When β-Ga2Se3 is calculated with PBE0, the cell volume V (Z = 4) is 507.8 Å³.